{"compound": "Al2VO4(PO4)", "space_group": "Amm2", "method": "DFT (r2SCAN)", "remark": "without LO-TO splitting", "maximum zone-center phonon frequency (no LO-TO splitting) [cm^-1]": 1137}
{"compound": "cubic NiP₂", "space_group": "Pa3̄", "method": "PET-OMAD-S (machine-learned potential)", "remark": "without LO-TO splitting", "maximum zone-center phonon frequency (no LO-TO splitting) [cm^-1]": 470}
{"compound": "WMoCuAl₅", "space_group": "P4/mmm", "method": "DFT (r2SCAN)", "remark": "without LO-TO splitting", "maximum zone-center phonon frequency (no LO-TO splitting) [cm^-1]": 400}
{"compound": "PbHfS₃", "space_group": "R3c", "method": "r2SCAN+rVV10", "remark": "without LO-TO splitting", "maximum zone-center phonon frequency (no LO-TO splitting) [cm^-1]": 425}
{"compound": "NbMo₃", "space_group": "P4/mmm", "method": "DFT (r2SCAN)", "remark": "without LO-TO splitting", "maximum zone-center phonon frequency (no LO-TO splitting) [cm^-1]": 270}
{"compound": "WSi", "space_group": "Pm3̄m", "method": "DFT-LDA", "remark": "without LO-TO splitting", "maximum zone-center phonon frequency (no LO-TO splitting) [cm^-1]": 284}
{"compound": "FeSi-type OsSi", "space_group": "P213", "method": "DFT (PBEsol)", "remark": "without LO-TO splitting", "maximum zone-center phonon frequency (no LO-TO splitting) [cm^-1]": 478}
{"compound": "IrCo₃Si₄", "space_group": "R3", "method": "GFN1-xTB (tight binding)", "remark": "without LO-TO splitting", "maximum zone-center phonon frequency (no LO-TO splitting) [cm^-1]": 388}
{"compound": "Ba₂YPO₆", "space_group": "Fm3̄m", "method": "r2SCAN+rVV10", "remark": "without LO-TO splitting", "maximum zone-center phonon frequency (no LO-TO splitting) [cm^-1]": 769}
{"compound": "Lu", "space_group": "P63/mmc", "method": "DFT (PBE)", "remark": "without LO-TO splitting", "maximum zone-center phonon frequency (no LO-TO splitting) [cm^-1]": 121}
{"compound": "NbZrN₂", "space_group": "P4/nmm", "method": "SevenNet-0 (machine-learned potential)", "remark": "without LO-TO splitting", "maximum zone-center phonon frequency (no LO-TO splitting) [cm^-1]": 468}
{"compound": "Sc2Ge", "space_group": "P63/mmc", "method": "DFT (r2SCAN)", "remark": "without LO-TO splitting", "maximum zone-center phonon frequency (no LO-TO splitting) [cm^-1]": 271}